DFT results

| crystal | symmetry | functional | calculated energy gap [eV] |
|---|---|---|---|
| Sn2Ca3O7 | Cmc21 | G0W0 with spin-orbit coupling | 5.1 |